Computed values

BaH4O2BrCl (Cm); GGA-PBEsol; cell volume V 401.8 Å³; number of formula units Z 2
AlCu₄Mo (Cmmm); GGA-PBEsol; cell volume V (Z = 2) 150.8 Å³; volume per atom 12.56 Å³
CdZn₃Ir₂Sr₂ (Pm); r2SCAN+rVV10; cell volume V (8 atoms) 182.8 Å³
Sn₃NiIr₇Ge (Cm); GGA-PBEsol; cell volume V (Z = 2) 366.1 Å³
NiVBaSb₂ (I4̄m2); GGA-PBEsol; cell volume V 240.3 Å³; number of atoms in the cell 10
Cr₂Hf₃N₅ (I4/mmm); GGA-PBEsol; cell volume V 211.0 Å³; number of atoms in the cell 20; volume per atom 10.55 Å³
Fe5Cu3 (R-3m); GGA-PBEsol; cell volume V (hexagonal axes, Z = 3) 268.4 Å³
NiMn₂Cr (Fm3̄m); r²SCAN (remark: doubtful); cell volume V (16 atoms) 204.2 Å³; volume per atom 12.76 Å³
BiPd₄Mn₄Sb₃ (P4̄3m); HSE; cell volume V 246.7 Å³; number of formula units Z 1; volume per atom 20.56 Å³
Fe₄HfSb (F4̄3m); r²SCAN; cell volume V (Z = 4) 348.7 Å³; volume per atom 14.53 Å³
Al₂GaP₃ (Immm); LDA; cell volume V (Z = 2) 190.5 Å³
Pd6Si2As (P-62m); r²SCAN; cell volume V 131.7 Å³; number of formula units Z 1
Sn₂AlPt₂RhY₃ (Amm2); r²SCAN; cell volume V (Z = 2) 374.0 Å³; volume per atom 20.78 Å³
TbCmV₂O₈ (I4̄m2); r²SCAN; cell volume V 331.9 Å³; number of atoms in the cell 24
Ga₃Pt₂Y (P6/mmm); r²SCAN; cell volume V (18 atoms) 319.1 Å³
SnHf₃ (Pm3̄n); HSE; cell volume V (Z = 2) 174.5 Å³